Within a learned potential (on structures that it relaxed and DFT didn't), KCu8Se8 (Cmmm, #65) (ion: K, by: vacancy, directions: 1) is found to have a diffusion barrier of potassium vacancies along the easiest route, computed with a machine-learning force field (MLFF) of 0.59 eV.